Calculated properties

La3Ir2Zn9 (Immm, No. 71) by r2SCAN -> La 5d partial density of states at the Fermi level per eV per La atom 1.12, La 4f partial density of states at the Fermi level per eV per La atom 0.12, Ir 5d partial density of states at the Fermi level per eV per Ir atom 0.54, Zn 3d partial density of states at the Fermi level per eV per Zn atom 0.012
CeCrGe3 (P63/mmc) by r2SCAN -> Ce 5d partial density of states at the Fermi level per eV per Ce atom 0.19, Ce 4f partial density of states at the Fermi level per eV per Ce atom 0.58, Cr 3d partial density of states at the Fermi level per eV per Cr atom 0.42, Ge 4s partial density of states at the Fermi level per eV per Ge atom 0.023, Ge 4p partial density of states at the Fermi level per eV per Ge atom 0.13
Fe2Pd6Zn (Fmmm, No. 69) by r2SCAN -> Fe 3d partial density of states at the Fermi level per eV per Fe atom 0.54, Pd 4d partial density of states at the Fermi level per eV per Pd atom 0.20, Zn 3d partial density of states at the Fermi level per eV per Zn atom 0.006
Ba2Pt4Zn3Sn (P-4m2, No. 115) by r2SCAN -> Ba 5d partial density of states at the Fermi level per eV per Ba atom 0.43, Pt 5d partial density of states at the Fermi level per eV per Pt atom 0.28, Zn 3d partial density of states at the Fermi level per eV per Zn atom 0.007, Sn 5s partial density of states at the Fermi level per eV per Sn atom 0.051, Sn 5p partial density of states at the Fermi level per eV per Sn atom 0.77
La2Pt8As (Amm2, No. 38) by r2SCAN -> La 5d partial density of states at the Fermi level per eV per La atom 0.30, La 4f partial density of states at the Fermi level per eV per La atom 0.042, Pt 5d partial density of states at the Fermi level per eV per Pt atom 0.34, As 4s partial density of states at the Fermi level per eV per As atom 0.046, As 4p partial density of states at the Fermi level per eV per As atom 0.26
ScRuPdAl (Pmmm, No. 47) by r2SCAN -> Sc 3d partial density of states at the Fermi level per eV per Sc atom 0.24, Ru 4d partial density of states at the Fermi level per eV per Ru atom 0.14, Pd 4d partial density of states at the Fermi level per eV per Pd atom 0.056, Al 3p partial density of states at the Fermi level per eV per Al atom 0.13
Sc5Co2Au (I4/mcm, No. 140) by r2SCAN -> Sc 3d partial density of states at the Fermi level per eV per Sc atom 0.64, Co 3d partial density of states at the Fermi level per eV per Co atom 0.35, Au 5d partial density of states at the Fermi level per eV per Au atom 0.052
MnPt6Ag (P4/mmm, No. 123) by r2SCAN -> Mn 3d partial density of states at the Fermi level per eV per Mn atom 0.21, Pt 5d partial density of states at the Fermi level per eV per Pt atom 0.88, Ag 4d partial density of states at the Fermi level per eV per Ag atom 0.11
CaPd5In2 (Immm, No. 71) by r2SCAN -> Ca 3d partial density of states at the Fermi level per eV per Ca atom 0.19, Pd 4d partial density of states at the Fermi level per eV per Pd atom 0.17, In 5s partial density of states at the Fermi level per eV per In atom 0.062, In 5p partial density of states at the Fermi level per eV per In atom 0.45
Sc6In2BO (Fm-3m, No. 225) by r2SCAN -> Sc 3d partial density of states at the Fermi level per eV per Sc atom 0.63, In 5s partial density of states at the Fermi level per eV per In atom 0.001, In 5p partial density of states at the Fermi level per eV per In atom 0.012, B 2p partial density of states at the Fermi level per eV per B atom 0.029, O 2p partial density of states at the Fermi level per eV per O atom 0.014
TaIrB3 (Cmcm, No. 63) by r2SCAN -> Ta 5d partial density of states at the Fermi level per eV per Ta atom 0.50, Ir 5d partial density of states at the Fermi level per eV per Ir atom 0.36, B 2p partial density of states at the Fermi level per eV per B atom 0.088
Sr6RhIr (Amm2) by r2SCAN+rVV10 -> Sr 4d partial density of states at the Fermi level per eV per Sr atom 0.51, Rh 4d partial density of states at the Fermi level per eV per Rh atom 0.31, Ir 5d partial density of states at the Fermi level per eV per Ir atom 0.29
Mn2GaV2Se8 (Imm2, No. 44) by r2SCAN -> Mn 3d partial density of states at the Fermi level per eV per Mn atom 0.15, Ga 4s partial density of states at the Fermi level per eV per Ga atom 0.007, Ga 4p partial density of states at the Fermi level per eV per Ga atom 0.030, V 3d partial density of states at the Fermi level per eV per V atom 0.65, Se 4p partial density of states at the Fermi level per eV per Se atom 0.17
La4SnBiO (Cmcm, No. 63) by r2SCAN+rVV10 -> La 5d partial density of states at the Fermi level per eV per La atom 0.76, La 4f partial density of states at the Fermi level per eV per La atom 0.084, Sn 5s partial density of states at the Fermi level per eV per Sn atom 0.008, Sn 5p partial density of states at the Fermi level per eV per Sn atom 0.22, Bi 6s partial density of states at the Fermi level per eV per Bi atom 0.004, Bi 6p partial density of states at the Fermi level per eV per Bi atom 0.087
KTi6S8 (P-3) by r2SCAN -> Ti 3d partial density of states at the Fermi level per eV per Ti atom 0.97, S 3p partial density of states at the Fermi level per eV per S atom 0.069
Sr2Cu4AgAs3 (P-4m2, No. 115) by r2SCAN -> Sr 4d partial density of states at the Fermi level per eV per Sr atom 0.18, Cu 3d partial density of states at the Fermi level per eV per Cu atom 0.14, Ag 4d partial density of states at the Fermi level per eV per Ag atom 0.039, As 4s partial density of states at the Fermi level per eV per As atom 0.014, As 4p partial density of states at the Fermi level per eV per As atom 0.40
Y8AsP3Te3 (R-3m, No. 166) by r2SCAN+rVV10 -> Y 4d partial density of states at the Fermi level per eV per Y atom 0.71, As 4s partial density of states at the Fermi level per eV per As atom 0.003, As 4p partial density of states at the Fermi level per eV per As atom 0.041, P 3p partial density of states at the Fermi level per eV per P atom 0.066, Te 5s partial density of states at the Fermi level per eV per Te atom 0.003, Te 5p partial density of states at the Fermi level per eV per Te atom 0.090
Mg5CuAg2 (Pbam, No. 55) by r2SCAN -> Cu 3d partial density of states at the Fermi level per eV per Cu atom 0.048, Ag 4d partial density of states at the Fermi level per eV per Ag atom 0.023
Mg3Pt4Al (P4/mmm, No. 123) by r2SCAN -> Pt 5d partial density of states at the Fermi level per eV per Pt atom 0.22, Al 3p partial density of states at the Fermi level per eV per Al atom 0.27
YbNbF7 (P2_1/m, No. 11) by r2SCAN -> Yb 5d partial density of states at the Fermi level per eV per Yb atom 0.065, Yb 4f partial density of states at the Fermi level per eV per Yb atom 3.76, Nb 4d partial density of states at the Fermi level per eV per Nb atom 2.57, F 2p partial density of states at the Fermi level per eV per F atom 0.11
Cu6Al (R-3) by r2SCAN -> Cu 3d partial density of states at the Fermi level per eV per Cu atom 0.11, Al 3p partial density of states at the Fermi level per eV per Al atom 0.44
Ca2YZn2 (P4/mbm, No. 127) by r2SCAN -> Ca 3d partial density of states at the Fermi level per eV per Ca atom 0.66, Y 4d partial density of states at the Fermi level per eV per Y atom 1.31, Zn 3d partial density of states at the Fermi level per eV per Zn atom 0.008
Y3Cu2Ge3 (Cmcm, No. 63) by r2SCAN -> Y 4d partial density of states at the Fermi level per eV per Y atom 0.57, Cu 3d partial density of states at the Fermi level per eV per Cu atom 0.093, Ge 4s partial density of states at the Fermi level per eV per Ge atom 0.017, Ge 4p partial density of states at the Fermi level per eV per Ge atom 0.23
Gd2AuAl6Si4 (R-3m, No. 166) by r2SCAN -> Gd 5d partial density of states at the Fermi level per eV per Gd atom 0.59, Gd 4f partial density of states at the Fermi level per eV per Gd atom 0.044, Au 5d partial density of states at the Fermi level per eV per Au atom 0.026, Al 3p partial density of states at the Fermi level per eV per Al atom 0.13, Si 3p partial density of states at the Fermi level per eV per Si atom 0.12